Calculations on Ba2AuP (Fm-3m) with r2SCAN yield a unit cell volume of 489.6 Å³ and a number of atoms in the cell of 16.